When In₅MgLa₂ [I4/mmm] is calculated with r2SCAN, the magnitude of e²qQ/h at the Mg site is 3.43 MHz and the highest zero-field quadrupole resonance frequency of the Mg nuclei is 1.03 MHz.
When RbPSe₆ [Pca2₁] is calculated with MS2, the calculated band-gap energy is 2.24 eV.
We ran r²SCAN+U on CuFeAu2O6 [C2/c] and found that its E_f is -0.62 eV atom⁻¹.
When TlLiKI₃ [P2₁/m] is calculated with r²SCAN+rVV10, the calculated min. direct gap (incl. SOC) is 3.32 eV.
We ran MACE-MPA-0 (machine-learned potential) on Zn₂Nb [P6/mmm] and found that its isotropic shear modulus μ (Hill approximation) is 71.25 GPa, its Hill-averaged Young's modulus is 181.8 GPa, its elastic constant C11 is 236.1 GPa, its elastic constant C12 is 60.35 GPa, its elastic constant C13 is 110.3 GPa and its elastic constant C33 is 182.1 GPa.
We ran HSE06 with spin–orbit coupling on holes in the valence band of SrN₆ [Fddd] (remark: The holes are so heavy that they may hop rather than move in bands, which the calculation assumes) and found that its thermoelectric power (TEP) at 900 K with doping of 1e+18 per cubic centimetre is 872 uV/K, its thermoelectric power (TEP) at 900 K with doping of 1e+19 per cubic centimetre is 674 uV/K, its thermoelectric power (TEP) at 900 K with doping of 1e+20 per cubic centimetre is 476 uV/K and its thermoelectric power (TEP) at 900 K with doping of 1e+21 per cubic centimetre is 278 uV/K.
We ran r2SCAN on V₂TaSb [Ama2] and found that its magnitude of e²qQ/h at the Sb site is 34.6 MHz and its highest zero-field quadrupole resonance frequency of the Sb nuclei is 10.2 MHz.
When a largely disordered PbSr gate electrode on a-ZrO₂, with 7 interfacial O atoms per nm² is calculated with r2SCAN (remark: a learned potential made the glass), the Φm of the separated electrode is 3.592 eV.
When TaGaBa₂O₆ [Fm-3m] (at 600 K) is calculated with r2SCAN, the cubic anharmonic force as a percentage of the harmonic force at classical thermal displacements is 20, the % of heat-carrying phonon scattering from 4ph processes is 10 and the percentage of κ_lat carried by phonon coherences is 15.
We ran r2SCAN on In2Ga7Sn [Cmmm] and found that its absorption cross section per unit volume of a small sphere in water from 400 to 700 nm is 5.0 μm²/μm³ and its absorption cross section per unit volume of a small sphere in water from 700 to 1350 nm is 1.4 μm²/μm³.
When Ga₄In₂La₃ [C2/m] is calculated with r2SCAN, the reflectance at 450 nm is 48 %, the reflectance at 550 nm is 45 %, the reflectance at 633 nm is 46 % and the reflectance at 650 nm is 46 %.
We ran PET-MAD-S 1.6 (machine-learned potential) on a neutral Mg-on-Al antisite in Mg6ZnAl [C2/m] (32-atom cell, from the pure elements) and found that its defect formation energy is 0.02 eV.
We ran optB88-vdW on Na2IrNi [R3m] and found that its average DOS within approximately ±0.2 eV of the Fermi level is 0.931 states/eV per atom, its average electron speed at the Fermi level is 1.807 10⁵ m/s, its degree of spin polarisation around EF is -60.82 % and its largest atomic spin magnetic moment is 0.522 Bohr magnetons.
We ran r2SCAN on CaMgAg2 [R-3m] (remark: metallic, and in good metals electrons carry most of the heat) and found that its Pugh ratio (K/G) is 1.91, its longitudinal wave speed cL is 3.32 km/s, its shear-wave speed cs is 1.84 km/s, its Debye-averaged speed of sound is 2.05 km/s, its Debye temperature θD is 215 K and its lower limit of lattice thermal conductivity is 0.48 W/(m K).
When Zn₂HgCs₂H₆ [P-1] is calculated with r²SCAN shifted to the HSE06 gap, the 589 nm refractive index along an indicatrix axis inclined at 34° to a is 1.86, the index of refraction at 42° to the b-axis for a wavelength of 589 nm is 1.91 and the index of refraction at 589 nm for light polarized 52° from the c-axis is 1.94.
When In₂Ag₄Mg₃ [P-3m1] is calculated with r2SCAN, the G is 26.2 GPa, the Young modulus is 70.2 GPa, the Poisson's ratio is 0.34, the calculated density is 7.15 g/cc, the bulk modulus (K) is 72.9 GPa and the universal anisotropy index A^U is 7.1.
We ran r²SCAN with HSE06 band edges on Nb incorporated on the Zr sublattice (NbZr) in ordered Zr₀.₇₅Ti₀.₂₅O₂ [I-42m] (site 4d at 0 0.5 0.25) (remark: further charges may be stable) and found that its full width at half maximum of the emission band at room temperature for hole capture at charge 0 is 0.66 eV.
We ran r²SCAN+rVV10 on cubic Cu(110) covered by hexagonal Yb₃Si₅(10-11), fit 2 and found that its work of separation (WoS) is 2.58 J m-2, its closest atomic contact across the interface is 2.26 Å and its V_CPD is -1.49 eV.
We ran r²SCAN+rVV10 on ordered W₀.₅Mo₀.₅S₂ [P-3m1] (at 300 K) and found that its κ-weighted median phonon group velocity for transport along the most conductive direction is 2.7 km/s and its median phonon scattering time for heat-carrying modes in the direction of best heat conduction is 62 ps.
When VPO₅ [P4/nmm] is calculated with HSE06+BSE, the binding energy of the first direct exciton is 1.142 eV, the lowest dipole-allowed exciton energy is 2.384 eV and the strong-absorption onset (α = 10 μm⁻¹) is 2.506 eV.
We ran WC+SOC on Au₂RhY [P4/mmm] and found that its average DOS within approximately ±0.2 eV of the Fermi level is 0.151 states/eV per atom and its average electron speed at the Fermi level is 6.019 10⁵ m/s.
We ran r2SCAN on AgRhZr₄ [Cmmm] and found that its color coordinate L* is 82, its CIE a* is 1, its CIELAB b* (+ yellow, − blue) is 3 and its CIELAB chroma is 3.
We ran r2SCAN on SnPt₃La₄ [Pmm2] and found that its interband contribution to ε2 at 3 eV is 12 and its interband contribution to ε2 at 5 eV is 8.5.
We ran PBE0 on the N-Ge pair (NO–GeY) in cubic Y₂O₃ (remark: some electrons of Ge_Y–N_O(-3) may be the host's own) and found that its transition level ε(-2/-3) measured from the VBM is 5.88 eV.